First-principles data

Task: estimate the r2SCAN+rVV10 result for TlReCl6 [No. 148].
Answer: resistivity–mean free path product along the worst axis 72.6 ×10⁻¹⁶ Ω m² and spin polarization of the current 100 %

Q: What does r2SCAN+SOC give for LiTiCoH6 [F-43m]?
A: The net spin magnetization is 0.39 T.

Task: estimate the HSE06 result for Ag6PtF12 [No. 148].
Answer: calculated Eg 0.00 eV

Q: What does PBEsol give for PuI3 [P63/m]?
A: The average volume per atom is 35.5 Å3/atom.

Task: estimate the r²SCAN result for Gd2GeO5 [No. 62].
Answer: elastic constant C44 92.1 GPa, elastic constant C55 65.2 GPa and elastic constant C66 87.8 GPa

Task: estimate the r2SCAN with HSE06 band edges result for WGe2 on c-BN(001) (remark: this method failed its lab check).
Answer: electron injection barrier 2.99 eV and hole injection barrier 2.79 eV

Q: What does r²SCAN give for Cu3AgIn4Te8 [No. 8]?
A: The mass density is 5.885 g cm⁻³, the mean nearest-neighbour distance is 2.656 angstrom, the lattice parameter along the a axis is 12.55 angstrom, the unit-cell edge length b is 8.963 angstrom, the unit-cell edge length c is 8.924 angstrom and the conventional unit cell angle β is 90.01 degrees.

Task: estimate the r2SCAN+rVV10 result for orthorhombic Pd2B(101)/rhombohedral bismuth telluride (0001).
Answer: shortest interfacial contact distance 2.60 angstrom and interface dipole Δ 0.662 eV

Task: estimate the r2SCAN+rVV10 with HSE06 band edges result for Hg vacancy in MgHg2S3 [Cmc21] (remark: further charges may be stable).
Answer: unpaired electron count at charge +4 0.00, unpaired electron count at charge +3 1, unpaired electron count at charge +2 0.00, unpaired electron count at charge 0 0.00 and unpaired electron count at charge -2 0.00

Q: What does r2SCAN+rVV10 give for the (001) facet of In4AsP3 [No. 38] (a half-occupied layer of In termination above AsP and, on the other side, a half-occupied layer of In termination above 2 P)?
A: The γ_avg is 1.02 J m-2 and the mean direction-averaged surface stress (tensile positive) is 0.2 N/m.

Q: What does r²SCAN give for the (110) surface of VFe3 [Fm-3m]?
A: The electron work function is 4.80 eV.

Q: What does r2SCAN+rVV10 give for P42/n Hf3Ge(110) on R3m MoS2(0001) (remark: this method failed a lab check: work of separation)?
A: The interface separation energy is 2.70 J m-2.

Q: What does r2SCAN+U give for K2TlUCl8 [No. 10]?
A: The distance to the convex hull is 91 meV per atom and the mass density is 3.09 g cm⁻³.

Q: What does r2SCAN+rVV10 give for NaAg3Br4 [No. 121]?
A: The ab-plane hole mass is 1.5 m0 and the c-axis hole effective mass is 1.6 m0.

Q: What does r²SCAN give for Mg14CuSb [No. 187]?
A: The DOS at EF with SOC is 0.39 per eV per atom.

Q: What does r²SCAN give for Li2MgTeSe4 [No. 74]?
A: The Bader volume averaged over Li sites is 4.0 Å3, the Bader volume averaged over Mg sites is 6.2 Å3, the Bader volume averaged over Te sites is 21.4 Å3 and the Bader volume averaged over Se sites is 34.3 Å3.

Q: What does r2SCAN+rVV10 give for La2MgS4 [No. 62]?
A: The Bader volume averaged over La sites is 21.7 Å3, the Bader volume averaged over Mg sites is 6.4 Å3 and the Bader volume averaged over S sites is 36.6 Å3.

Task: estimate the r2SCAN+rVV10 result for C20H24 [No. 148].
Answer: ab-plane hole mass 16 m0 and c-axis hole effective mass 1.5 m0

Q: What does PET-MAD-S 1.6 (machine-learned potential) give for Na2CaHfTe4 [P2/m] (at 2 GPa) (remark: without LO-TO splitting)?
A: The highest Γ-point phonon frequency is 224 1/cm.

Task: estimate the r2SCAN+SOC result for electron carriers in CaMgZnF6 [No. 163].
Answer: peak relaxation-time-normalized power factor at 300 K 3.0 ×10¹⁰ W/(m K² s) and peak relaxation-time-normalized power factor at 900 K 17 ×10¹⁰ W/(m K² s)

Task: estimate the r²SCAN result for PtSi3P4 [I-42m].
Answer: mass density 4.59 g cm⁻³, formation energy ΔEcp relative to the most competing phases 131 meV per atom and cohesive energy (E_coh) 4.43 eV per atom

Q: What does r2SCAN+rVV10 give for KAcTe2 [P63/mmc]?
A: The calculated Eg is 2.09 eV.

Task: estimate the PBEsol result for a freestanding sheet of CuCl2.
Answer: electron affinity 6.35 eV

Q: What does r2SCAN+SOC give for hole carriers in MoP2 [No. 36] (remark: The undoped crystal's own electrons and holes change the coefficient by 10 μV/K or more up to 10²¹ per cm³ at 300 K, up to 10²¹ at 600 K and up to 10²¹ at 900 K, and the second set's often at heavier doping and lower temperature too. Those values, of which some even have their sign reversed, hang on the overlap, and on giving electrons and holes the same relaxation time. r2SCAN can close a real gap. HSE06 gives these bands no gap)?
A: The thermopower S with 1e+18 carriers/cm³ at 900 K is -4 uV/K, the thermopower S with 1e+19 carriers/cm³ at 900 K is -3 uV/K, the thermopower S with 1e+20 carriers/cm³ at 900 K is -3 uV/K and the thermopower S with 1e+21 carriers/cm³ at 900 K is 1 uV/K.